{"formula": "cubic CuZnN", "sg": "#216", "xc": "r²SCAN+rVV10", "unit cell volume (Z = 4) [Å³]": 129.7}
{"formula": "orthorhombic TiMnGe2", "sg": "#55", "xc": "r²SCAN", "unit cell volume (48 atoms) [Å³]": 710.9}
{"formula": "Nb6Cr5Ni", "sg": "Immm", "xc": "HSE06", "unit cell volume [Å³]": 347.5, "number of atoms in the cell": 24}
{"formula": "hexagonal Sr2Ir3Zn", "sg": "#194", "xc": "r²SCAN", "unit cell volume [Å³]": 231.2, "number of atoms in the cell": 12}
{"formula": "orthorhombic HfNbSi", "sg": "#46", "xc": "revTPSS", "unit cell volume (12 atoms) [Å³]": 204.3, "volume per atom [Å³]": 17.02}
{"formula": "cubic BaSrAuBi", "sg": "#216", "xc": "r²SCAN+rVV10", "unit cell volume (16 atoms) [Å³]": 533.8}
{"formula": "orthorhombic NbCo", "sg": "#62", "xc": "r²SCAN", "unit cell volume [Å³]": 113.2, "number of atoms in the cell": 8}
{"formula": "monoclinic W2MoS4Te2", "sg": "#8", "xc": "PET-OMAD-S+D3(BJ) (machine-learned potential)", "unit cell volume (Z = 2) [Å³]": 333.3}
{"formula": "tetragonal Hf4WCr", "sg": "#123", "xc": "PBEsol", "unit cell volume [Å³]": 111.3, "number of atoms in the cell": 6}
{"formula": "zircon-type thulium orthovanadate", "xc": "r²SCAN", "unit cell volume (24 atoms) [Å³]": 310.9}
{"formula": "trigonal Al2NP", "sg": "#156", "xc": "rev-vdW-DF2", "unit cell volume [Å³]": 168.2, "number of formula units Z": 3}
{"formula": "wurtzite MgTe", "sg": "P63mc", "xc": "HSE06", "unit cell volume (4 atoms) [Å³]": 134.7}